When an I4/mcm W<sub>5</sub>Si<sub>3</sub> (101)/P2<sub>1</sub> Te<sub>2</sub>O<sub>5</sub> (001) stack is calculated with r2SCAN+rVV10 (remark: this method failed a lab check: work of separation), the ideal work of separation (W<sub>sep</sub>) is 2.15 J/m^2.

We ran r2SCAN+rVV10 on a Ta (110) coating on Ta-terminated Ta<sub>2</sub>N (0001) and found that its separation work is 5.89 J/m^2, its work of adhesion (capped at twice the metal surface energy) is 5.72 J/m^2, its equilibrium contact angle is 0 deg and its interfacial distance is 2.35 Å.

When a P2<sub>1</sub> HfZrO<sub>4</sub> (001) [ferroelectric hafnia (100)]/Fddd RuAl<sub>2</sub> (101) stack is calculated with r2SCAN+rVV10, the ideal work of separation (W<sub>sep</sub>) is 1.63 J/m^2, the shortest interatomic distance across the interface is 1.82 Å and the interfacial dipole energy is -0.44 eV.

We ran r2SCAN+rVV10 on an Al (001) coating on ZrSi<sub>2</sub> (001) and found that its separation work is 2.22 J/m^2, its work of adhesion (capped at twice the metal surface energy) is 2.22 J/m^2, its equilibrium contact angle is 31 deg and its interfacial distance is 1.79 Å.

When a F-43m CdS (110)/P-4m2 AlInAs<sub>2</sub> (100) [zincblende (110)] stack is calculated with r2SCAN+rVV10, the ideal work of adhesion is 1.56 J/m^2, the shortest interatomic distance across the interface is 2.31 Å and the dipole at the interface is -0.12 eV.

We ran r2SCAN+rVV10 on a P6<sub>3</sub>/mmc BN (0001)/Pnma Ca<sub>2</sub>Si (100) stack and found that its ideal work of separation (W<sub>sep</sub>) is 0.29 J/m^2, its shortest interatomic distance across the interface is 2.97 Å and its interfacial dipole energy is -0.73 eV.

When a P4<sub>2</sub>/mnm MoO<sub>2</sub> (100)/Pnma PtSi (101) stack is calculated with r2SCAN+rVV10, the ideal work of separation (W<sub>sep</sub>) is 1.26 J/m^2, the shortest interatomic distance across the interface is 1.65 Å and the contact potential difference Φ(film) − Φ(substrate) is 1.06 eV.

We ran r2SCAN+rVV10 on a Pm-3n V<sub>3</sub>Sn (110)/Im-3m W (110) stack, fit 3 and found that its ideal work of separation (W<sub>sep</sub>) is 5.96 J/m^2, its shortest interatomic distance across the interface is 2.48 Å and its contact potential difference Φ(film) − Φ(substrate) is -1.19 eV.

When a Fm-3m RbF (100)/Immm CsO (011) stack is calculated with r2SCAN+rVV10, the ideal work of separation (W<sub>sep</sub>) is 0.168 J/m^2, the shortest interatomic distance across the interface is 3.22 Å and the interfacial dipole energy is 0.237 eV.

When a Fm-3m Ag (110)/Pbam Ru<sub>5</sub>Si<sub>3</sub> (110) stack is calculated with r2SCAN+rVV10, the ideal work of separation (W<sub>sep</sub>) is 3.00 J/m^2, the shortest interatomic distance across the interface is 2.38 Å and the contact potential difference Φ(film) − Φ(substrate) is -0.467 eV.

When a P-3m1 Co<sub>2</sub>AlSi<sub>2</sub> (01-11)/I-42m Cu<sub>2</sub>CdSiTe<sub>4</sub> (001) stack is calculated with r2SCAN+rVV10 (remark: this method failed a lab check: work of separation), the ideal work of separation (W<sub>sep</sub>) is 0.97 J/m^2.

When a Fm-3m CaF<sub>2</sub> (111)/I4<sub>1</sub>/amd TbPO<sub>4</sub> (110) stack, fit 2 is calculated with r2SCAN+rVV10, the ideal work of separation (W<sub>sep</sub>) is 1.05 J/m^2, the shortest interatomic distance across the interface is 2.16 Å and the interfacial dipole energy is -1.50 eV.

When P4/mmm TiAlN2(001) [rock salt (100)] on R3c LiTaO3(11-20) is calculated with r2SCAN+rVV10 (remark: this method failed a lab check: work of separation), the ideal work of separation (W<sub>sep</sub>) is 2.35 J/m^2.

When a R-3m As (0001)/Cmcm ZrSi<sub>2</sub> (001) stack is calculated with r2SCAN+rVV10, the ideal work of separation (W<sub>sep</sub>) is 0.80 J/m^2, the shortest interatomic distance across the interface is 2.42 Å and the contact potential difference Φ(film) − Φ(substrate) is -0.11 eV.

When a Fm-3m Al (111)/Fm-3m Pt (111) stack is calculated with r2SCAN+rVV10, the ideal work of separation (W<sub>sep</sub>) is 5.39 J/m^2, the shortest interatomic distance across the interface is 2.53 Å and the contact potential difference Φ(film) − Φ(substrate) is -1.77 eV.

When a P4/mmm FeNi (001)/P4<sub>3</sub>2<sub>1</sub>2 ZnP<sub>2</sub> (001) stack is calculated with r2SCAN+rVV10 (remark: this method failed a lab check: work of separation), the ideal work of separation (W<sub>sep</sub>) is 2.63 J/m^2.